Calculated properties

compound, space group, method, holes' deformation potential [eV]
K2WO4, #12, "strained cells' levels (r²SCAN, without spin-orbit coupling)", 1.3